First-principles data

Q: What does r²SCAN with spin–orbit coupling give for PtPdNi$_{14}$ [No. 38]?
A: The magnetic anisotropy field is 1.8 T, the magnetic hardness parameter is 1.10, the bound on the energy product is 107 kJ/m³ and the spin magnetisation is 0.73 T.